HSEsol run on Ag5In2Cl12 (C2/m) finished: volume of the unit cell = 908.2 Å³, number of atoms in the cell = 38
PBE run on orthorhombic La4N2Te3 (Pnnm) finished: volume of the unit cell (18 atoms) = 544.8 Å³
r²SCAN run on Y6NiRu (Pmc21) finished: volume of the unit cell (Z = 2) = 429.0 Å³
PBE run on ZrTiGe2 (Amm2) finished: volume of the unit cell (8 atoms) = 142.6 Å³
r²SCAN run on orthorhombic Ga5Bi (Cmmm) finished: volume of the unit cell = 252.2 Å³, number of atoms in the cell = 12
PET-OMat-S (machine-learned potential) run on tetragonal KIn3As2Te2 (P-4m2) finished: volume of the unit cell = 294.0 Å³, number of formula units Z = 1, volume per atom = 36.75 Å³
r²SCAN run on cubic Nb3W5 (Im-3m) finished: volume of the unit cell (Z = 2) = 265.4 Å³
PBEsol run on rhombohedral TiZr3S6Se2 (R-3m) finished: volume of the unit cell (hexagonal axes) = 798.7 Å³, number of formula units Z = 3, volume per atom = 22.19 Å³